Computed values

1. rhombohedral Mn4MgSeTe4 in R3m, No. 160: r2SCAN computed band gap 0.75 eV